DFT results

Crystal	Symmetry	Method	Result	measured
cubic NSc	-	r²SCAN	mean CLTE (100 K) 2.5 ×10⁻⁶ K⁻¹; mean CLTE (200 K) 6.2 ×10⁻⁶ K⁻¹; mean CLTE (300 K) 7.9 ×10⁻⁶ K⁻¹; mean CLTE (400 K) 8.8 ×10⁻⁶ K⁻¹; mean CLTE (500 K) 9.2 ×10⁻⁶ K⁻¹; mean CLTE (700 K) 9.6 ×10⁻⁶ K⁻¹	linear thermal expansion coefficient 8.4 10⁻⁶/K (face-centred cubic, 293 to 1343 K)
Tb2FeC4	Ibam	r²SCAN	mean CLTE (1000 K) 9.0 ×10⁻⁶ K⁻¹; mean CLTE (1300 K) 9.1 ×10⁻⁶ K⁻¹	-
orthorhombic GeSc	Cmcm	r²SCAN	mean CLTE (100 K) 6.8 ×10⁻⁶ K⁻¹; mean CLTE (200 K) 10.4 ×10⁻⁶ K⁻¹; mean CLTE (300 K) 11.4 ×10⁻⁶ K⁻¹; mean CLTE (400 K) 11.8 ×10⁻⁶ K⁻¹; mean CLTE (500 K) 12.0 ×10⁻⁶ K⁻¹; mean CLTE (700 K) 12.2 ×10⁻⁶ K⁻¹	-
cubic ordered In0.875Al0.125P	F-43m	r2SCAN+rVV10	mean CLTE (1000 K) 5.3 ×10⁻⁶ K⁻¹; mean CLTE (1300 K) 5.3 ×10⁻⁶ K⁻¹	-
orthorhombic Co2Sc3Si3	Cmcm	r²SCAN	mean CLTE (1000 K) 9.6 ×10⁻⁶ K⁻¹; mean CLTE (1300 K) 9.6 ×10⁻⁶ K⁻¹	-